* Cu₂YSb₂O₄S₂ (I4/mmm, No. 139): r²SCAN+rVV10 magnetic moment 0.00 μB/formula unit